Calculated properties

- palladium silicide (Pd$_2$Si) in R$\bar{3}$m: PBEsol+DMFT electronic heat capacity coefficient γ 1.518 mJ/(mol K²); vs experiment: Pd2Si (P-62m): Sommerfeld coefficient = 1.659 mJ/(mol K²) (low-temperature specific heat)
- ZrNbW$_4$Cr$_2$N$_4$ in I4mm, under uniaxial strain of -2.4% in the [001] direction: PBEsol+DMFT electronic heat capacity coefficient γ 12.07 mJ/(mol K²)
- (110)-oriented Zr$_5$Fe$_4$Rh surface in P4/mmm, 4.5 Å thick: PBEsol+DMFT electronic heat capacity coefficient γ 83.29 mJ/(mol K²)
- ScMoC$_2$ in P6$_3$/mmc: PBEsol+DMFT electronic heat capacity coefficient γ 7.448 mJ/(mol K²)
- NbPt in P4/mmm: PBEsol+DMFT electronic heat capacity coefficient γ 3.184 mJ/(mol K²)
- BaNi2P2 in I4/mmm, at 1.5 GPa: PBEsol+DMFT electronic heat capacity coefficient γ 8.840 mJ/(mol K²)
- CoNi$_2$Sn$_4$ in C2/m: PBEsol+DMFT electronic heat capacity coefficient γ 11.137 mJ/(mol K²)
- VWMoSe$_6$ in P3m1, at the lattice parameters of NbWMoSe$_6$: PBEsol+DMFT electronic heat capacity coefficient γ 15.507 mJ/(mol K²)
- PtCo$_3$Ni in R3m, under uniaxial strain of -0.75% in the [010] direction: PBEsol+DMFT electronic heat capacity coefficient γ 69.40 mJ/(mol K²)
- Pd$_7$Ga in Fm$\bar{3}$m, at the lattice parameters of Pd$_7$Sn: PBEsol+DMFT electronic heat capacity coefficient γ 29.168 mJ/(mol K²)
- LaY$_2$Co$_4$In$_2$ in C2/m: PBEsol+DMFT electronic heat capacity coefficient γ 47.268 mJ/(mol K²)
- ZrTiPt2Si2 in Pmc21: PBEsol+DMFT electronic heat capacity coefficient γ 1.896 mJ/(mol K²)
- Ti$_2$AlC in R$\bar{3}$m: PBEsol+DMFT electronic heat capacity coefficient γ 3.448 mJ/(mol K²); vs experiment: Ti2AlC (MAX phase, P63/mmc): Sommerfeld coefficient = 4.6 mJ/(mol K²) (low-temperature heat capacity)
- YNi$_2$Pb in P6$_3$/mmc: PBEsol+DMFT electronic heat capacity coefficient γ 7.176 mJ/(mol K²)
- Zr$_6$VSb$_2$ in P$\bar{6}$2m: PBEsol+DMFT electronic heat capacity coefficient γ 16.335 mJ/(mol K²)
- ordered TiCl$_{1.5}$Br$_{1.5}$ in Amm2, (010) in-plane biaxial strain of -1.5%: PBEsol+DMFT electronic heat capacity coefficient γ 14.844 mJ/(mol K²)
- Ru$_2$ZnGa in I4/mmm: PBEsol+DMFT electronic heat capacity coefficient γ 13.196 mJ/(mol K²)
- IrMoO$_5$ in Amm2, at 2 GPa: PBEsol+DMFT electronic heat capacity coefficient γ 4.480 mJ/(mol K²)
- V$_2$CrS$_4$Se$_2$ in P3m1, (0001) in-plane biaxial strain of +0.75%: PBEsol+DMFT electronic heat capacity coefficient γ 26.739 mJ/(mol K²)
- Ta$_4$Nb$_3$ in P6/mmm: PBEsol+DMFT electronic heat capacity coefficient γ 18.172 mJ/(mol K²)
- HfFeGa5 in P4/mmm: PBEsol+DMFT electronic heat capacity coefficient γ 7.595 mJ/(mol K²)
- (110)-oriented NbRhCoGa surface in F$\bar{4}$3m, 8.6 Å thick: PBEsol+DMFT electronic heat capacity coefficient γ 13.968 mJ/(mol K²)
- BaAlNiGe$_2$ in F222: PBEsol+DMFT electronic heat capacity coefficient γ 4.640 mJ/(mol K²)
- (0001)-oriented Ni$_3$Ge$_2$ surface in R$\bar{3}$m, 12.2 Å thick: PBEsol+DMFT electronic heat capacity coefficient γ 8.630 mJ/(mol K²)
- RuPt5 in P4/mmm, (110) surface, 3.9 Å film: PBEsol+DMFT electronic heat capacity coefficient γ 21.168 mJ/(mol K²)
- Nb$_2$Co in I4/mcm: PBEsol+DMFT electronic heat capacity coefficient γ 7.155 mJ/(mol K²)
- NbCrN in P4/nmm, (101) surface, 8.3 Å film: PBEsol+DMFT electronic heat capacity coefficient γ 9.486 mJ/(mol K²)
- V$_2$GaSi in P6$_3$/mmc: PBEsol+DMFT electronic heat capacity coefficient γ 12.776 mJ/(mol K²)
- Ti2Co4CuRh in P4/mmm: PBEsol+DMFT electronic heat capacity coefficient γ 33.656 mJ/(mol K²)
- HfVSe4 in P-3m1, 1 + 1 superlattice: PBEsol+DMFT electronic heat capacity coefficient γ 27.348 mJ/(mol K²)
- ZrScRu$_2$Co$_4$C$_2$ in I4/mmm: PBEsol+DMFT electronic heat capacity coefficient γ 29.84 mJ/(mol K²)
- RhPdGa in I4mm, (100) surface, 11.6 Å film: PBEsol+DMFT electronic heat capacity coefficient γ 6.060 mJ/(mol K²)